{"compound": "SrRhPt2Ga4", "space_group": "R-3m", "method": "DFT-r2SCAN", "mean Sr Bader volume [Å^3]": 20.2, "mean Rh Bader volume [Å^3]": 15.9, "mean Pt Bader volume [Å^3]": 23.6, "mean Ga Bader volume [Å^3]": 15.8}
{"compound": "C4H16Mn2N2O14P2", "space_group": "P21/c", "method": "r2SCAN+U+rVV10", "mean N Bader volume [Å^3]": 12.8, "mean H Bader volume [Å^3]": 3.2, "mean Mn Bader volume [Å^3]": 10.2, "mean C Bader volume [Å^3]": 6.2, "mean P Bader volume [Å^3]": 2.8, "mean O Bader volume [Å^3]": 16.1}
{"compound": "CsTlIn2Br8", "space_group": "I-4", "method": "r2SCAN+rVV10", "mean Cs Bader volume [Å^3]": 37.0, "mean Tl Bader volume [Å^3]": 32.5, "mean In Bader volume [Å^3]": 18.1, "mean Br Bader volume [Å^3]": 40.9}
{"compound": "ordered Hf0.2Zr0.8Co", "space_group": "P4/mmm", "method": "DFT-r2SCAN", "mean Hf Bader volume [Å^3]": 14.3, "mean Zr Bader volume [Å^3]": 14.4, "mean Co Bader volume [Å^3]": 18.4}
{"compound": "WFe4Ge", "space_group": "Imma", "method": "DFT-r2SCAN", "mean W Bader volume [Å^3]": 15.5, "mean Fe Bader volume [Å^3]": 11.4, "mean Ge Bader volume [Å^3]": 15.0}
{"compound": "YScHf2P4", "space_group": "P2/m", "method": "DFT-r2SCAN", "mean Y Bader volume [Å^3]": 14.1, "mean Sc Bader volume [Å^3]": 10.9, "mean Hf Bader volume [Å^3]": 13.4, "mean P Bader volume [Å^3]": 25.4}
{"compound": "SrMgO2", "space_group": "Pnma", "method": "DFT-r2SCAN", "mean Sr Bader volume [Å^3]": 16.1, "mean Mg Bader volume [Å^3]": 5.1, "mean O Bader volume [Å^3]": 17.0}
{"compound": "CuIn5S8 thiospinel", "method": "DFT-r2SCAN", "mean Cu Bader volume [Å^3]": 15.4, "mean In Bader volume [Å^3]": 15.9, "mean S Bader volume [Å^3]": 26.8}